Calculated properties

La2RhGa3 (Fmmm) by DFT (r2SCAN) -> interband ε2 (3 eV) 10, interband ε2 (5 eV) 8.5
Y2Se (Cmcm) by r2SCAN+rVV10 -> interband ε2 (0.5 eV) 22, interband ε2 (0.75 eV) 15, interband ε2 (1 eV) 15, interband ε2 (1.25 eV) 11, interband ε2 (1.5 eV) 12, interband ε2 (2 eV) 10
Y5AgS4 (C2/m) by DFT (r2SCAN) -> interband ε2 (3 eV) 3.5, interband ε2 (5 eV) 4.4
La4PCl5 (C2/m) by r2SCAN+rVV10 -> interband ε2 (0.5 eV) 14, interband ε2 (0.75 eV) 5.3, interband ε2 (1 eV) 6.2, interband ε2 (1.25 eV) 15, interband ε2 (1.5 eV) 9.8, interband ε2 (2 eV) 4.3
Y6Ir5Zn (Immm) by DFT (r2SCAN) -> interband ε2 (3 eV) 9.1, interband ε2 (5 eV) 12
Ba2MgAu4Sn3 (P-4m2) by DFT (r2SCAN) -> interband ε2 (0.5 eV) 47, interband ε2 (0.75 eV) 29, interband ε2 (1 eV) 24, interband ε2 (1.25 eV) 18, interband ε2 (1.5 eV) 16, interband ε2 (2 eV) 20
LaMg2Sb2 (P-3m1) by r2SCAN+rVV10 -> interband ε2 (0.5 eV) 1.8, interband ε2 (0.75 eV) 3.8, interband ε2 (1 eV) 11, interband ε2 (1.25 eV) 3.6, interband ε2 (1.5 eV) 3.4, interband ε2 (2 eV) 4.9
LuScIn (P63/mmc) by DFT (r2SCAN) -> interband ε2 (3 eV) 11, interband ε2 (5 eV) 8.3
Zr2Ru12P7 (P-6) by DFT (r2SCAN) -> interband ε2 (0.5 eV) 23, interband ε2 (0.75 eV) 37, interband ε2 (1 eV) 32, interband ε2 (1.25 eV) 29, interband ε2 (1.5 eV) 30, interband ε2 (2 eV) 28
NiPd2S2 (Ibam) by DFT (r2SCAN) -> interband ε2 (0.5 eV) 55, interband ε2 (0.75 eV) 47, interband ε2 (1 eV) 42, interband ε2 (1.25 eV) 25, interband ε2 (1.5 eV) 21, interband ε2 (2 eV) 19
BiFeSbO6 (P312) by r2SCAN+U -> interband ε2 (3 eV) 2.5, interband ε2 (5 eV) 2.7
SrMg9Ir2 (I41/amd) by DFT (r2SCAN) -> interband ε2 (0.5 eV) 100, interband ε2 (0.75 eV) 72, interband ε2 (1 eV) 46, interband ε2 (1.25 eV) 30, interband ε2 (1.5 eV) 21, interband ε2 (2 eV) 17
Sr3Ir4Ge4 (Immm) by DFT (r2SCAN) -> interband ε2 (0.5 eV) 53, interband ε2 (0.75 eV) 39, interband ε2 (1 eV) 26, interband ε2 (1.25 eV) 22, interband ε2 (1.5 eV) 21, interband ε2 (2 eV) 18
Ca2Pd2Si (C2/c) by DFT (r2SCAN) -> interband ε2 (3 eV) 6.4, interband ε2 (5 eV) 5.6
HfTiB3 (Cmcm) by DFT (r2SCAN) -> interband ε2 (3 eV) 14, interband ε2 (5 eV) 10
Mg14ZnBi (P-6m2) by DFT (r2SCAN) -> interband ε2 (0.5 eV) 179, interband ε2 (0.75 eV) 105, interband ε2 (1 eV) 74, interband ε2 (1.25 eV) 53, interband ε2 (1.5 eV) 36, interband ε2 (2 eV) 16
NbRhIn (P63/mmc) by DFT (r2SCAN) -> interband ε2 (3 eV) 15, interband ε2 (5 eV) 9.6
YInGaSn (Pmmm) by DFT (r2SCAN) -> interband ε2 (3 eV) 14, interband ε2 (5 eV) 6.5
SrRuPdSn2 (P4/nmm) by DFT (r2SCAN) -> interband ε2 (0.5 eV) 46, interband ε2 (0.75 eV) 40, interband ε2 (1 eV) 32, interband ε2 (1.25 eV) 25, interband ε2 (1.5 eV) 16, interband ε2 (2 eV) 14
MgRhAl4 (Pmma) by DFT (r2SCAN) -> interband ε2 (0.5 eV) 43, interband ε2 (0.75 eV) 45, interband ε2 (1 eV) 28, interband ε2 (1.25 eV) 28, interband ε2 (1.5 eV) 31, interband ε2 (2 eV) 34
Sr2Ag3In4Sn (P-4m2) by DFT (r2SCAN) -> interband ε2 (0.5 eV) 72, interband ε2 (0.75 eV) 48, interband ε2 (1 eV) 21, interband ε2 (1.25 eV) 13, interband ε2 (1.5 eV) 17, interband ε2 (2 eV) 18
Zr2NbGe2 (P4/mbm) by DFT (r2SCAN) -> interband ε2 (0.5 eV) 44, interband ε2 (0.75 eV) 33, interband ε2 (1 eV) 33, interband ε2 (1.25 eV) 28, interband ε2 (1.5 eV) 22, interband ε2 (2 eV) 17
MgHf2Ti (P4/mmm) by DFT (r2SCAN) -> interband ε2 (3 eV) 14, interband ε2 (5 eV) 7.0
RhPdZnSn (F-43m) by DFT (r2SCAN) -> interband ε2 (3 eV) 10, interband ε2 (5 eV) 9.6
Mg8Ir (I4/mmm) by DFT (r2SCAN) -> interband ε2 (3 eV) 9.1, interband ε2 (5 eV) 1.9
ordered SrMg1.5Zn0.5Sn2 (P-4m2) by DFT (r2SCAN) -> interband ε2 (3 eV) 21, interband ε2 (5 eV) 4.6
Pd8Bi4S (Pmm2) by DFT (r2SCAN) -> interband ε2 (0.5 eV) 96, interband ε2 (0.75 eV) 65, interband ε2 (1 eV) 48, interband ε2 (1.25 eV) 36, interband ε2 (1.5 eV) 27, interband ε2 (2 eV) 21
BaRu2Ga2B (P4/mmm) by DFT (r2SCAN) -> interband ε2 (3 eV) 11, interband ε2 (5 eV) 6.8
Ti2V2Co (I4/mmm) by DFT (r2SCAN) -> interband ε2 (3 eV) 19, interband ε2 (5 eV) 8.9
HgGaSbTe (R3m) by r2SCAN+rVV10 -> interband ε2 (3 eV) 11, interband ε2 (5 eV) 8.0
Cu2ZrIn (Fm-3m) by DFT (r2SCAN) -> interband ε2 (3 eV) 12, interband ε2 (5 eV) 17
Sc6Zn2ON (Fm-3m) by DFT (r2SCAN) -> interband ε2 (3 eV) 8.0, interband ε2 (5 eV) 7.2